RuCoZn6 (space group Pmm2)
functional: PBEsol
unit cell volume (Z = 1): 102.7 Å³
volume per atom: 12.84 Å³

Hf6HgBi2 (space group P-62m)
functional: HSE06
unit cell volume: 204.0 Å³
number of atoms in the cell: 9